VPO4 (space group Pnma) was studied in r2SCAN+SOC, where its orbital moment μ_L of V for b-axis magnetisation equals -0.032 μB and its V orbital magnetic moment (spin quantization axis along a) equals -0.037 μB. Mg4VRh5 (space group P4/mmm) was studied in r2SCAN+SOC, where its m_orb(V) for M ∥ c equals -0.002 μB and its V orbital magnetic moment (spin quantization axis along a) equals 0.006 μB. Within r2SCAN+SOC, Hf2Co2Ga (space group P4/mbm) is found to have a m_orb(Co) for M ∥ c of 0.061 μB and a Co orbital magnetic moment (spin quantization axis along a) of 0.067 μB. Within r2SCAN+SOC, the Sc-Co-Zn compound ScCoZn (space group P-62m) is found to have a m_orb(Sc) for M ∥ c of -0.001 μB. Li2SrCoO4 (space group I-42m) was studied in r2SCAN+SOC, where its m_orb(O) for M ∥ c equals 0.002 μB and its O orbital magnetic moment (spin quantization axis along a) equals 0.002 μB. Within r2SCAN+SOC, the francium vanadium chloride Fr2VCl5 (space group P4/mmm) is found to have a m_orb(V) for M ∥ c of -0.005 μB and a V orbital magnetic moment (spin quantization axis along a) of -0.031 μB. Within r2SCAN+SOC, L10 CoPt (space group P4/mmm) is found to have a m_orb(Co) for M ∥ c of 0.101 μB and a Pt orbital magnetic moment (spin quantization axis along a) of 0.079 μB. the barium copper chromium oxide BaCuCr2O8 (space group P-1) was studied in r2SCAN+SOC, where its local orbital moment on Cu with [1 0.33 0.36] as the spin quantisation axis equals 0.031 μB and its local orbital moment on Cu with [0.40 1 −0.96] as the spin quantisation axis equals 0.032 μB.